DFT results

According to PBEsol+DMFT, a (100) slab of PSiTa (about 8 Å thick, orientation given in the ordered crystal's axes, with vanadium in place of the outermost tantalum) has a Sommerfeld coefficient γ of 7.152 mJ/(mol K²). According to r2SCAN meta-GGA, Sc2Mn3Fe (space group Cmcm) has an E above hull of 70 meV per atom, a cohesive energy E$_c$ of 3.81 eV/atom, a DOS at E$_F$ of 0.53 per eV per atom, a bare Sommerfeld coefficient of 7.50 mJ/(mol K²) and a crystal density of 5.38 g/cc. According to PBEsol+DMFT, a (11$\bar{2}$0)-oriented surface of Mo$_2$N$_4$TiV (space group P3m1) (4.2 Å thick) has a Sommerfeld coefficient γ of 10.504 mJ/(mol K²). At the PBEsol+DMFT level, Ta$_2$Ti$_2$Zn (space group Fmmm) shows a Sommerfeld coefficient γ of 17.700 mJ/(mol K²). According to r2SCAN meta-GGA, FeAl2B2 (space group P4/mbm) has a constant-volume heat capacity (Cv, 50 K) of 4.0 J/(mol K), a constant-volume heat capacity (Cv, 100 K) of 25.5 J/(mol K), a constant-volume heat capacity (Cv, 200 K) of 67.0 J/(mol K), a constant-volume heat capacity (Cv, 298 K) of 90.0 J/(mol K), a constant-volume heat capacity (Cv, 600 K) of 114.0 J/(mol K) and a constant-volume heat capacity (Cv, 1000 K) of 120.5 J/(mol K). According to PBEsol+DMFT, HfRhCo4 (space group F-43m) has a Sommerfeld coefficient γ of 77.40 mJ/(mol K²). According to PET-OMAD-S (machine-learned potential), Ni$_2$Si$_2$Y (space group I4/mmm) has a softest optical mode frequency at q = 0 (negative if unstable) of 128.2 cm^-1, a mean coefficient of linear thermal expansion at T = 300 K of 11.01 ×10⁻⁶ K⁻¹, a Grüneisen parameter at 300 K of 1.795, a C$_P$(T = 300 K) of 113.15 J/(mol K) and a third-law entropy at 298.15 K of 134.30 J/(mol K). According to r2SCAN+rVV10, SrIrCl6 (space group C2/c) has a constant-volume heat capacity (Cv, 50 K) of 63.2 J/(mol K), a constant-volume heat capacity (Cv, 100 K) of 121.6 J/(mol K), a constant-volume heat capacity (Cv, 200 K) of 170.4 J/(mol K), a constant-volume heat capacity (Cv, 298 K) of 184.8 J/(mol K), a constant-volume heat capacity (Cv, 600 K) of 196.0 J/(mol K) and a constant-volume heat capacity (Cv, 1000 K) of 198.4 J/(mol K).